First-principles data

With r²SCAN with HSE06 band edges, we obtain for a Sc self-interstitial in Lu3ScO6 (space group R-3) a transition level above valence band (0/-1) of 5.79 eV and a transition level below conduction band (0/-1) of 0.16 eV.
With r²SCAN with HSE06 band edges, we obtain for a W-on-N antisite in Mg3WN4 (space group Pmn2_1) (site 2a at 0 0.83 0.14) (remark: further charges may be stable) a transition level above valence band (+1/-1) of 3.45 eV, a transition level below conduction band (+1/-1) of 1.38 eV, a transition level above valence band (-1/-2) of 4.03 eV and a transition level above valence band (-2/-3) of 4.67 eV.
Calculations on a F self-interstitial in zinc hexafluorotitanate (ZnTiF6) (space group R-3) with HSE yield a transition level above valence band (+1/0) of 1.26 eV, a transition level below conduction band (+1/0) of 5.28 eV, a transition level above valence band (0/-1) of 2.21 eV and a transition level below conduction band (0/-1) of 4.33 eV.
Calculations on a N-for-S substitution in Ba2TiS4 (space group P2_1/m) (site 4f at -0.01 0.01 0.72) with r²SCAN+rVV10 with HSE06 band edges yield a transition level above valence band (+2/+1) of 0.21 eV, a transition level below conduction band (+2/+1) of 3.09 eV, a transition level above valence band (+1/-1) of 1.03 eV and a transition level below conduction band (+1/-1) of 2.27 eV.
With HSE, we obtain for an Y-for-Cd substitution in cadmium sulfide (CdS) (space group P6_3mc) (site 2a at 0 0 0) a transition level above valence band (+1/0) of 2.16 eV and a transition level below conduction band (+1/0) of 0.03 eV.
With r²SCAN with HSE06 band edges, we obtain for a Ni-for-Ge substitution in CdGeAsP (space group Cc) a transition level above valence band (0/-1) of 0.09 eV, a transition level below conduction band (0/-1) of 0.94 eV, a transition level above valence band (-1/-2) of 0.79 eV and a transition level below conduction band (-1/-2) of 0.24 eV.
Calculations on an O monovacancy in calcium metagermanate perovskite (space group Pnma) (site 8d at 0.21 0.54 0.71) with r²SCAN with HSE06 band edges yield a transition level above valence band (+2/+1) of 3.06 eV, a transition level below conduction band (+2/+1) of 0.83 eV, a transition level above valence band (+1/0) of 3.07 eV and a transition level below conduction band (+1/0) of 0.81 eV.
With r²SCAN+rVV10 with HSE06 band edges, we obtain for O vacancy in C20H14O2 (space group P-1) a transition level above valence band (+1/0) of 1.19 eV and a transition level below conduction band (+1/0) of 2.39 eV.
With r²SCAN, we obtain for Ta on Hf's site next to a vacancy of Zr in HfZrO4 (space group Pc) (an ordered alloy) (remark: Ta_Hf–v_Zr(+1) can rearrange into a lower defect; the host may rearrange around Ta_Hf–v_Zr(+1); the host may rearrange around Ta_Hf–v_Zr(0); Ta_Hf–v_Zr can rearrange into a lower defect) a transition level above valence band (+1/0) of 0.46 eV.
Calculations on a Zr monovacancy in Ba4Zr3O10 (space group I4/mmm) (site 4e at 0 0 0.14) with HSE yield a transition level above valence band (0/-2) of 1.36 eV, a transition level below conduction band (0/-2) of 3.33 eV, a transition level above valence band (-2/-4) of 1.82 eV and a transition level below conduction band (-2/-4) of 2.86 eV.
Calculations on Ga on La's site in orthorhombic LaGaO3 (space group Pnma) with r²SCAN with HSE06 band edges yield a transition level above valence band (+2/0) of 0.71 eV, a transition level below conduction band (+2/0) of 4.70 eV, a transition level above valence band (0/-2) of 3.68 eV and a transition level below conduction band (0/-2) of 1.74 eV.
Calculations on a Ge-for-As substitution in Ti2Rh2SbAs (space group Pm) (site 1a at 0.25 0 0.24) with r²SCAN with HSE06 band edges yield a transition level above valence band (0/-1) of 0.02 eV and a transition level below conduction band (0/-1) of 1.48 eV.
Calculations on a Sr-for-Ag substitution in Ag3NSeO3 (space group R3c) with r²SCAN with HSE06 band edges yield a transition level above valence band (+1/0) of 1.77 eV and a transition level below conduction band (+1/0) of 0.08 eV.
With r²SCAN with HSE06 band edges, we obtain for a Sb monovacancy in Ba10Bi7Sb3O30 (space group P-1) (site 2i at 0.2 0.9 0.7) (remark: further charges may be stable) a transition level above valence band (+3/+1) of 0.06 eV, a transition level below conduction band (+3/+1) of 1.40 eV, a transition level above valence band (+1/-1) of 0.78 eV, a transition level below conduction band (+1/-1) of 0.67 eV, a transition level above valence band (-1/-3) of 0.86 eV and a transition level below conduction band (-1/-3) of 0.60 eV.
Calculations on a Si-for-Al substitution in CuAu-ordered GaAlAs2 (space group P-4m2) with DD-RSH-CAM yield a transition level above valence band (+1/0) of 1.99 eV and a transition level below conduction band (+1/0) of 0.02 eV.
Calculations on an O self-interstitial in monoclinic strontium metaniobate with r²SCAN with HSE06 band edges yield a transition level above valence band (+3/+2) of 0.89 eV, a transition level below conduction band (+3/+2) of 3.64 eV, a transition level above valence band (0/-2) of 2.59 eV and a transition level below conduction band (0/-2) of 1.94 eV.